Computed values

tetragonal Mn2HoSi2 [I4/mmm, #139] by r²SCAN => total magnetic moment without the 4f contribution 0.00 μB per formula unit